Computed values

Task: estimate the r2SCAN+SOC result for Mg<sub>2</sub>P<sub>2</sub>Zn (P3m1).
Answer: thermopower of the undoped material at 900 K assuming DOS-proportional scattering -422 μV/K

Task: estimate the DFT (r2SCAN) result for Au<sub>2</sub>In<sub>3</sub>Sr (C2/m).
Answer: ΔE<sub>f</sub> -0.55 eV atom⁻¹

Q: What does r2SCAN with HSE06 band edges give for the YSi/Si(001) interface, with Sb segregated at the interface (remark: this method failed its lab check)?
A: The Schottky barrier Φ<sub>n</sub> is 0.36 eV and the Schottky barrier Φ<sub>p</sub> is 0.76 eV.

Task: estimate the r2SCAN+rVV10 result for a (4 0 -1)-oriented surface of Bi<sub>2</sub>OS<sub>2</sub> (C2/m) (a half-occupied layer of Bi termination above S (out of OS), O (out of OS), a half-occupied layer of Bi and S, from the bulk band edges).
Answer: VBM depth below vacuum 4.97 eV